Simulation summary

crystal	symmetry	functional	result
LaW2B6	Immm	r2SCAN meta-GGA	ΔE_hull 42 meV/atom; cohesive energy Ec 6.81 eV/atom; Fermi-level density of states 0.27 per eV per atom; bare linear specific-heat coefficient γb 5.67 mJ/(mol K²); density 9.81 g/cm3; spin-orbit-corrected formation energy per atom -0.461 eV/atom
PdAgSn4	P4/mmm	r2SCAN meta-GGA	ΔE_hull 69 meV/atom; cohesive energy Ec 3.43 eV/atom; Fermi-level density of states 0.38 per eV per atom; bare linear specific-heat coefficient γb 5.34 mJ/(mol K²); density 7.92 g/cm3; spin-orbit-corrected formation energy per atom -0.095 eV/atom
YNiGa2	Cmcm	PBEsol+DMFT	Sommerfeld coefficient γ 3.612 mJ/(mol K²)
CaTiIr2Ga	I-4m2	r2SCAN meta-GGA	ΔE_hull 52 meV/atom; cohesive energy Ec 5.52 eV/atom; Fermi-level density of states 0.50 per eV per atom; bare linear specific-heat coefficient γb 5.95 mJ/(mol K²); density 9.68 g/cm3; spin-orbit-corrected formation energy per atom -0.739 eV/atom